DFT results

## GeSc₂Te₄ (I-4m2)
DFT-r2SCAN results
cell volume (Z = 2): 409.2 Å³
volume per atom: 29.23 Å³

## Ba₄Mn₃O₉ (P-6m2)
r²SCAN+U results
cell volume: 242.6 Å³
number of atoms in the cell: 16

## Y3AlSe2 (Immm)
r²SCAN+rVV10 results
cell volume: 298.1 Å³
number of atoms in the cell: 12

## Mo₇Ta (C2/m)
DFT-r2SCAN results
cell volume: 255.2 Å³
number of formula units Z: 2
volume per atom: 15.95 Å³

## AlHf2NbO8 (I-4m2)
SevenNet-l3i5 (machine-learned potential) results
cell volume: 296.0 Å³
number of formula units Z: 2
volume per atom: 12.34 Å³

## B₂Bi₂O₇Zn (Pba2)
vdW-DF3-opt2 results
cell volume (48 atoms): 585.6 Å³

## Rb₄S₄Sn (P-43m)
DFT-PBE results
cell volume (Z = 1): 318.0 Å³

## Al₄CuTi (I4/mmm)
DFT-PBEsol results
cell volume (24 atoms): 350.2 Å³
volume per atom: 14.59 Å³

## BaCa2Zn11 (Immm)
DFT-r2SCAN results
cell volume: 529.7 Å³
number of formula units Z: 2

## Al₄Ni₃Ru (P4/mmm)
DFT-PBEsol results
cell volume: 96.91 Å³
number of formula units Z: 1

## Cd4S3Te (R3m)
DFT-PBEsol results
cell volume (hexagonal axes): 644.7 Å³
number of atoms in the cell: 24

## rock-salt InN
optB88-vdW results
cell volume (8 atoms): 106.0 Å³
volume per atom: 13.25 Å³

## Al₂PdZr₆ (P-62m)
DFT-r2SCAN results
cell volume: 188.2 Å³
number of formula units Z: 1
volume per atom: 20.91 Å³

## GaInLaMg₂ (I4mm)
DFT-r2SCAN results
cell volume (10 atoms): 247.3 Å³
volume per atom: 24.73 Å³

## AlCrW₂ (Immm)
DFT-r2SCAN results
cell volume: 117.6 Å³
number of atoms in the cell: 8
volume per atom: 14.70 Å³

## CrLiMg₆O₈ (P4/mmm)
DFT-HSE06 results
cell volume: 144.5 Å³
number of atoms in the cell: 16